CaAl2Te4 (space group P4/nbm), interstitial Al; r2SCAN+rVV10 with HSE06 band edges (remark: further charges may be stable); number of unpaired electrons in the +2 charge state: 1; number of unpaired electrons in the +1 charge state: 0.00
monoclinic ordered Mg0.5Cd0.5Te (space group Cm), Cd_Te, position 2a, x/a = 0.81, y/b = 0, z/c = 0.93; r2SCAN+rVV10 with HSE06 band edges (remark: further charges may be stable); number of unpaired electrons in the +2 charge state: 0.00; number of unpaired electrons in the 0 charge state: 0.00; number of unpaired electrons in the -1 charge state: 1
ilmenite magnesium metastannate, Li_Mg; r2SCAN with HSE06 band edges; number of unpaired electrons in the +1 charge state: 0.00; number of unpaired electrons in the 0 charge state: 1; number of unpaired electrons in the -1 charge state: 0.00
beta-silver aluminum oxide, O_i; r2SCAN with HSE06 band edges; number of unpaired electrons in the +1 charge state: 1; number of unpaired electrons in the -1 charge state: 1; number of unpaired electrons in the -2 charge state: 0.00